{"formula": "Zn2GeSiN4", "sg": "P21", "case": "holes", "xc": "r²SCAN + SOC", "thermoelectric power (TEP) at 900 K with doping of 1e+18 per cubic centimetre [μV K⁻¹]": 852, "thermoelectric power (TEP) at 900 K with doping of 1e+19 per cubic centimetre [μV K⁻¹]": 654, "thermoelectric power (TEP) at 900 K with doping of 1e+20 per cubic centimetre [μV K⁻¹]": 455, "thermoelectric power (TEP) at 900 K with doping of 1e+21 per cubic centimetre [μV K⁻¹]": 259}